DFT results

MgZn2O3 in P63mc was studied in GGA-PBEsol, where its unit cell volume (Z = 2) equals 142.3 Å³.
ReAl5 in Amm2 was studied in r2SCAN+rVV10, where its conventional cell volume (Z = 2) equals 176.3 Å³.
Within r2SCAN-L, tetragonal Ti$_{3}$VMo$_{4}$Pd$_{4}$ in I4mm, tetragonal is found to have a conventional cell volume of 370.7 Å³ and a number of atoms in the cell of 24.
CuGa2AsSe2 in I-4m2 was studied in r2SCAN+rVV10, where its cell volume V equals 262.4 Å³, its number of formula units Z equals 2 and its volume per atom equals 21.87 Å³.
orthorhombic Mo$_{3}$Co$_{3}$Ag$_{2}$ in Pmm2, orthorhombic was studied in EAM (force field), where its volume of the conventional unit cell equals 122.6 Å³ and its number of atoms in the cell equals 8.
Within HSE, orthorhombic Li$_{8}$ZrSnO$_{8}$ in Amm2, orthorhombic is found to have a conventional cell volume of 379.3 Å³ and a number of formula units Z of 2.
monoclinic Sr$_{2}$CaPt$_{3}$Si$_{6}$ in C2/m, monoclinic was studied in r²SCAN, where its cell volume equals 484.8 Å³, its number of atoms in the cell equals 24 and its volume per atom equals 20.20 Å³.
Within GGA-PBEsol, NaTiAs in P4/nmm is found to have a volume of the conventional unit cell of 123.7 Å³, a number of formula units Z of 2 and a volume per atom of 20.62 Å³.
Ca2NI in R-3m was studied in GGA-PBEsol, where its unit cell volume (hexagonal axes) equals 265.1 Å³ and its number of formula units Z equals 3.
tetragonal LaVO4 in I41/amd was studied in r2SCAN-L, where its cell volume (24 atoms) equals 364.9 Å³.
Na2Tb3Mg2Zr2B8 in P-3m1 was studied in r²SCAN, where its cell volume V (Z = 1) equals 271.3 Å³ and its volume per atom equals 15.96 Å³.
Li2Ga5 in P4/mbm was studied in r²SCAN, where its unit cell volume (14 atoms) equals 228.7 Å³.
Within r2SCAN+U, NaAgFe2O4 in P-3m1 is found to have a unit cell volume (Z = 1) of 92.40 Å³ and a volume per atom of 11.55 Å³.
cubic NaScAl$_{6}$ in Fm$\bar{3}$m, cubic was studied in GGA-PBEsol, where its cell volume equals 560.0 Å³, its number of formula units Z equals 4 and its volume per atom equals 17.50 Å³.
trigonal Hf$_{2}$Ni$_{12}$Si$_{7}$ in P$\bar{3}$, trigonal was studied in r2SCAN+rVV10, where its cell volume V equals 252.6 Å³, its number of atoms in the cell equals 21 and its volume per atom equals 12.03 Å³.
tetragonal CsTbSe$_{4}$ in P4/nbm, tetragonal was studied in r²SCAN, where its volume of the conventional unit cell (12 atoms) equals 358.6 Å³ and its volume per atom equals 29.88 Å³.
Within r²SCAN, cubic Mn$_{3}$ScO$_{6}$ in Ia$\bar{3}$, cubic is found to have a cell volume V of 872.8 Å³ and a number of formula units Z of 8.
Ba2AuZn3Sn4 in P-4m2 was studied in r²SCAN, where its volume of the unit cell (10 atoms) equals 257.5 Å³ and its volume per atom equals 25.75 Å³.
Within GGA-PBEsol, rhombohedral MgZnTe$_{2}$ in R3m, rhombohedral is found to have a cell volume V (hexagonal axes) of 367.2 Å³ and a number of formula units Z of 3.
orthorhombic Hf$_{2}$TiNbN$_{4}$ in Pmmm, orthorhombic was studied in GGA-PBEsol, where its volume of the conventional unit cell equals 85.52 Å³ and its number of formula units Z equals 1.
hexagonal W$_{3}$MoS$_{8}$ in P$\bar{6}$m2, hexagonal was studied in r2SCAN+rVV10, where its unit cell volume equals 217.3 Å³ and its number of formula units Z equals 1.
Within GGA-PBE, BiCuSeO in P4/nmm is found to have a cell volume (Z = 2) of 142.0 Å³.
Within GGA-PBEsol, cubic Cu$_{2}$SnO$_{4}$ in Fd$\bar{3}$m, cubic is found to have a unit cell volume of 632.9 Å³ and a number of formula units Z of 8.
Within r2SCAN+D3, tetragonal FeSb$_{2}$O$_{4}$ in P4$_{2}$/mbc, tetragonal (remark: D3 may have made this false) is found to have a conventional cell volume of 432.3 Å³ and a number of formula units Z of 4.
monoclinic LaNiAl$_{11}$ in C2/m, monoclinic was studied in r²SCAN, where its unit-cell volume (26 atoms) equals 440.7 Å³.
Within r2SCAN+rVV10, monoclinic TlAl$_{3}$Te$_{5}$ in Cm, monoclinic is found to have a unit cell volume (18 atoms) of 614.9 Å³.
Within r2SCAN+rVV10, rhombohedral HgZn$_{3}$Se$_{3}$Te in R3m, rhombohedral is found to have a volume of the unit cell (hexagonal axes) of 607.9 Å³ and a number of formula units Z of 3.
anti-CdCl2-type Y$_{2}$C was studied in HISS, where its unit cell volume (hexagonal axes) equals 207.5 Å³ and its number of formula units Z equals 3.
tetragonal Pd$_{5}$Pt$_{3}$Si$_{4}$ in I$\bar{4}$2m, tetragonal was studied in HSE, where its unit cell volume equals 366.1 Å³, its number of atoms in the cell equals 24 and its volume per atom equals 15.26 Å³.
Within HISS, rhombohedral ordered PbSe$_{0.8}$Te$_{0.2}$ in R$\bar{3}$m, rhombohedral is found to have a cell volume (hexagonal axes, 30 atoms) of 902.3 Å³.
Al4BNP4 in R3m was studied in PET-OMAD-S (machine-learned potential), where its conventional cell volume (hexagonal axes, Z = 3) equals 492.5 Å³ and its volume per atom equals 16.42 Å³.
Ni5Ag in Cmmm was studied in r²SCAN, where its conventional cell volume equals 139.5 Å³, its number of atoms in the cell equals 12 and its volume per atom equals 11.63 Å³.